DFT results

formula; space group; functional; net moment [μB/formula unit]
ScMoSi62; R3m; DFT-r2SCAN; 0.00